Simulation summary

Crystal & Symmetry & Functional & Result \\
\hline
PrNa$_{3}$Cl$_{6}$ & No. 146 & r²SCAN+rVV10 shifted to the HSE06 gap & long-wavelength limit of the optical refractive index n$_∞$ 1.65; ion-clamped dielectric constant 2.73; real refractive index (589 nm) 1.67; Δn(λ → ∞) 0.007; birefringence (λ = 589 nm) 0.008; Abbe value 41 \\
C$_{18}$H$_{28}$CuF$_2$N$_4$O$_6$ & P$\bar{1}$ & r²SCAN+rVV10 shifted to the HSE06 gap & long-wavelength limit of the optical refractive index n$_∞$ 1.63; ion-clamped dielectric constant 2.65; real refractive index (589 nm) 1.65; Δn(λ → ∞) 0.242; birefringence (λ = 589 nm) 0.266; Abbe value 37 \\
Li$_2$MgSiS$_4$ & Pmn2$_1$ & r²SCAN shifted to the HSE06 gap & long-wavelength limit of the optical refractive index n$_∞$ 2.01; ion-clamped dielectric constant 4.03; real refractive index (589 nm) 2.06; Δn(λ → ∞) 0.013; birefringence (λ = 589 nm) 0.016; Abbe value 27 \\
CaMg2(SO4)3 & P63/m & r²SCAN shifted to the HSE06 gap & long-wavelength limit of the optical refractive index n$_∞$ 1.58; ion-clamped dielectric constant 2.49; real refractive index (589 nm) 1.59; Δn(λ → ∞) 0.021; birefringence (λ = 589 nm) 0.022; Abbe value 87 \\
CaNiSnO(PO$_4$)$_2$ & Pnma & r²SCAN+U shifted to the HSE06 gap & long-wavelength limit of the optical refractive index n$_∞$ 1.70; ion-clamped dielectric constant 2.88; real refractive index (589 nm) 1.71; Δn(λ → ∞) 0.028; birefringence (λ = 589 nm) 0.029; Abbe value 55 \\
C3H8S2 & P21/c & r²SCAN+rVV10 shifted to the HSE06 gap & long-wavelength limit of the optical refractive index n$_∞$ 1.74; ion-clamped dielectric constant 3.02; real refractive index (589 nm) 1.76; Δn(λ → ∞) 0.082; birefringence (λ = 589 nm) 0.091; Abbe value 40 \\
RbCu$_2$HfCl$_8$ & P$\bar{1}$ & r²SCAN+rVV10 shifted to the HSE06 gap & long-wavelength limit of the optical refractive index n$_∞$ 2.06; ion-clamped dielectric constant 4.24; real refractive index (589 nm) 1.77; Δn(λ → ∞) 0.473; birefringence (λ = 589 nm) 0.201; direct absorption onset at α = 1 μm⁻¹ 1.09 eV \\
C$_{14}$H$_8$N$_2$O$_2$ & P2$_1$/c & r²SCAN+rVV10 shifted to the HSE06 gap & long-wavelength limit of the optical refractive index n$_∞$ 1.95; ion-clamped dielectric constant 3.82; real refractive index (589 nm) 2.09; Δn(λ → ∞) 0.326; birefringence (λ = 589 nm) 0.463; Abbe value 7.6 \\